DFT results

| Compound | Space group | Theory | Result |
|---|---|---|---|
| Cs2AgGaF6 | Fm-3m | r²SCAN | occupation n_5p per Cs atom 5.9; normalized first moment of the occupied Cs 5p projected density of states about the VBM -5.98 eV; occupation n_4d per Ag atom 10; normalized first moment of the occupied Ag 4d projected density of states about the VBM -0.74 eV; occupation n_4s per Ga atom 0.4; normalized first moment of the occupied Ga 4s projected density of states about the VBM -6.46 eV |
| tetragonal Y-Ni-In compound YNi4In8 | No. 139 | r²SCAN | occupation n_4d per Y atom 2.3; yttrium 4d band centre (filled states only, Fermi level at zero) -2.39 eV; occupation n_3d per Ni atom 9.0; nickel 3d band centre (filled states only, Fermi level at zero) -1.71 eV; occupation n_5s per In atom 1.0; indium 5s band centre (filled states only, Fermi level at zero) -6.35 eV |
| tetragonal ScCrAsO6 | No. 102 | r2SCAN+U | occupation n_4p per As atom 1.1; normalized first moment of the occupied As 4p projected density of states about the VBM -6.13 eV; occupation n_2p per O atom 4.9; normalized first moment of the occupied O 2p projected density of states about the VBM -3.14 eV |
| hexagonal Nb4GaSnC2 (niobium gallium tin carbide) | No. 187 | r²SCAN | occupation n_4d per Nb atom 4.1; niobium 4d band centre (filled states only, Fermi level at zero) -3.24 eV; occupation n_4s per Ga atom 1.1; gallium 4s band centre (filled states only, Fermi level at zero) -6.41 eV; occupation n_4p per Ga atom 2.1; gallium 4p band centre (filled states only, Fermi level at zero) -2.82 eV |
| tetragonal K3IF8 | No. 139 | r²SCAN | occupation n_3p per K atom 6.0; normalized first moment of the occupied K 3p projected density of states about the VBM -10.03 eV; occupation n_5p per I atom 1.8; normalized first moment of the occupied I 5p projected density of states about the VBM -5.71 eV; occupation n_2p per F atom 5.6; normalized first moment of the occupied F 2p projected density of states about the VBM -2.14 eV |
| orthorhombic Pt2FeGe (platinum iron germanide) | No. 69 | r²SCAN | occupation n_5d per Pt atom 9.0; platinum 5d band centre (filled states only, Fermi level at zero) -3.99 eV; occupation n_3d per Fe atom 6.6; iron 3d band centre (filled states only, Fermi level at zero) -3.25 eV; occupation n_4s per Ge atom 1.5; germanium 4s band centre (filled states only, Fermi level at zero) -9.80 eV |
| monoclinic Tl2BaNp3O12 (thallium barium neptunium oxide) | No. 12 | r2SCAN+U | occupation n_6s per Tl atom 1.9; normalized first moment of the occupied Tl 6s projected density of states about the VBM -2.99 eV; occupation n_6p per Tl atom 0.4; normalized first moment of the occupied Tl 6p projected density of states about the VBM -2.80 eV; occupation n_5p per Ba atom 5.9; normalized first moment of the occupied Ba 5p projected density of states about the VBM -10.88 eV |
| orthorhombic MgTaNbO6 (magnesium tantalum niobium oxide) | No. 18 | r²SCAN | occupation n_5d per Ta atom 2.3; normalized first moment of the occupied Ta 5d projected density of states about the VBM -3.37 eV; occupation n_4d per Nb atom 2.5; normalized first moment of the occupied Nb 4d projected density of states about the VBM -3.42 eV; occupation n_2p per O atom 4.9; normalized first moment of the occupied O 2p projected density of states about the VBM -2.11 eV |
| Mg3Rh5Si2 | P4/mbm | r²SCAN | occupation n_4d per Rh atom 8.7; rhodium 4d band centre (filled states only, Fermi level at zero) -2.69 eV; occupation n_3p per Si atom 2.8; silicon 3p band centre (filled states only, Fermi level at zero) -4.70 eV |
| tetragonal Co-Ru-Ga compound CoRu4Ga5 | No. 123 | r²SCAN | occupation n_4p per Ga atom 2.1; gallium 4p band centre (filled states only, Fermi level at zero) -4.10 eV |
| tetragonal Zr-Ti-In compound ZrTiIn2 | No. 123 | r²SCAN | occupation n_4d per Zr atom 3.1; zirconium 4d band centre (filled states only, Fermi level at zero) -1.64 eV; occupation n_3d per Ti atom 2.9; titanium 3d band centre (filled states only, Fermi level at zero) -1.70 eV; occupation n_5s per In atom 1.1; indium 5s band centre (filled states only, Fermi level at zero) -6.36 eV |
| triclinic BaHgSn2Cl8 (barium mercury tin chloride) | No. 2 | r2SCAN+rVV10 | occupation n_5p per Ba atom 6.0; normalized first moment of the occupied Ba 5p projected density of states about the VBM -11.69 eV; occupation n_5d per Hg atom 9.9; normalized first moment of the occupied Hg 5d projected density of states about the VBM -6.06 eV; occupation n_5s per Sn atom 1.9; normalized first moment of the occupied Sn 5s projected density of states about the VBM -4.05 eV |